r²SCAN gives KYbS₂ (R3̄m) a logarithmic derivative of the magnetic moment with respect to volume of -0.13 and a modulus of hydrostatic compression of 45.0 GPa. r2SCAN+U predicts that SrCa₇Mn₅Ti₃O₂₃ (P1) has a logarithmic derivative of the magnetic moment with respect to volume of 0.44 and a modulus of hydrostatic compression of 168 GPa.